CoGdC2 (Amm2, #38) | r2SCAN | energy above the convex hull 14 meV atom⁻¹ | E_coh per atom 6.33 eV/atom | DOS(E_F) 0.32 per eV per atom | γ_band 3.00 mJ/(mol K²) | mass density 8.15 g cm⁻³
Al6Pd3Mg (P21/m, #11) | r2SCAN | energy above the convex hull 79 meV atom⁻¹ | E_coh per atom 4.10 eV/atom | DOS(E_F) 0.27 per eV per atom | γ_band 6.4 mJ/(mol K²) | mass density 5.08 g cm⁻³
Be2Co3B (Cmcm, #63) | r2SCAN, harmonic | first phonon band gap edge ratio from r2SCAN (upper/lower, 1 when there is no gap) 1.37 | zero-point vibrational energy (ZPVE) from the r2SCAN meta-GGA 68.9 meV atom⁻¹ | harmonic vibrational entropy at 298 K from r2SCAN 105.0 J/(mol K) | r2SCAN harmonic volumetric specific heat at 298 K 3.681 MJ/(m³·K)
Al2Y (Fd-3m, #227) | r2SCAN, harmonic | first phonon band gap edge ratio from r2SCAN (upper/lower, 1 when there is no gap) 1.07 | zero-point vibrational energy (ZPVE) from the r2SCAN meta-GGA 38.9 meV atom⁻¹ | harmonic vibrational entropy at 298 K from r2SCAN 82.2 J/(mol K)
Rh4Cr (I4/m, #87), (110) slab, 8.4 Å thick film | PBEsol+DMFT | electronic specific-heat coefficient γ 36.275 mJ/(mol K²)
AuAgHf4N2 (Amm2, #38) | r2SCAN | energy above the convex hull 36 meV atom⁻¹ | E_coh per atom 6.31 eV/atom | DOS(E_F) 0.27 per eV per atom | γ_band 5.12 mJ/(mol K²) | mass density 13.99 g cm⁻³ | formation energy with SOC -1.154 eV/atom
Ba3YB3O9 (R-3, #148) | r2SCAN | vibrational entropy S_vib at T = 50 K 32 J/(mol K) | vibrational entropy S_vib at T = 100 K 106 J/(mol K) | vibrational entropy S_vib at T = 200 K 237 J/(mol K) | vibrational entropy S_vib at T = 298 K 338 J/(mol K) | vibrational entropy S_vib at T = 600 K 558 J/(mol K) | vibrational entropy S_vib at T = 1000 K 744 J/(mol K)
Pt3RhSr2Sb4 (P-4m2, #115) | r2SCAN | energy above the convex hull 28 meV atom⁻¹ | E_coh per atom 4.45 eV/atom | DOS(E_F) 0.57 per eV per atom | γ_band 13.4 mJ/(mol K²) | mass density 9.69 g cm⁻³ | formation energy with SOC -0.805 eV/atom
monoclinic NbAlO4 (C2/m, #12) | r2SCAN | vibrational entropy S_vib at T = 50 K 3.0 J/(mol K) | vibrational entropy S_vib at T = 100 K 16.2 J/(mol K) | vibrational entropy S_vib at T = 200 K 54.6 J/(mol K) | vibrational entropy S_vib at T = 298 K 91.2 J/(mol K) | vibrational entropy S_vib at T = 600 K 176.4 J/(mol K) | vibrational entropy S_vib at T = 1000 K 247.8 J/(mol K)
Sn7Fe2La3 (Cmmm, #65) | r2SCAN | energy above the convex hull 74 meV atom⁻¹ | E_coh per atom 4.14 eV/atom | DOS(E_F) 0.55 per eV per atom | γ_band 15.5 mJ/(mol K²) | mass density 7.34 g cm⁻³ | formation energy with SOC -0.483 eV/atom
amorphous Sn0.67In0.24Zn0.09O1.79 | r2SCAN+rVV10 (remark: a learned potential made the glass) | S_vib(300 K) 2.45 k_B per atom | zero-point energy per atom 66.4 meV atom⁻¹
GaB2Sb3 (P3m1, #156) | PBEsol | softest optical mode frequency at q = 0 (negative if unstable) 48.10 1/cm | linear CTE α_avg (300 K) 4.840 ppm/°C | thermodynamic Grüneisen parameter γ_th at 300 K 0.677 | constant-pressure heat capacity (Cp) at 300 K 126.66 J/(mol K) | third-law entropy at 298.15 K 164.28 J/(mol K)
α-IrV (Cmmm, #65) | PBEsol+DMFT | electronic specific-heat coefficient γ 4.736 mJ/(mol K²)
NiScSi (Pnma, #62) | r2SCAN | heat capacity at 50 K and constant volume 10.5 J/(mol K) | heat capacity at 100 K and constant volume 34.8 J/(mol K) | heat capacity at 200 K and constant volume 59.1 J/(mol K) | heat capacity at 298 K and constant volume 66.9 J/(mol K) | heat capacity at 600 K and constant volume 72.6 J/(mol K) | heat capacity at 1000 K and constant volume 74.1 J/(mol K)
MgAg2GeTe4 (I-42m, #121) | r2SCAN+rVV10 | vibrational entropy S_vib at T = 50 K 79.2 J/(mol K) | vibrational entropy S_vib at T = 100 K 164.8 J/(mol K) | vibrational entropy S_vib at T = 200 K 282.4 J/(mol K) | vibrational entropy S_vib at T = 298 K 357.6 J/(mol K) | vibrational entropy S_vib at T = 600 K 494.4 J/(mol K) | vibrational entropy S_vib at T = 1000 K 596.0 J/(mol K)
SiGe3C4 (P-43m, #215) | PBEsol | linear CTE α_avg (300 K) 3.182 ppm/°C | thermodynamic Grüneisen parameter γ_th at 300 K 0.814 | constant-pressure heat capacity (Cp) at 300 K 126.64 J/(mol K) | third-law entropy at 298.15 K 103.28 J/(mol K)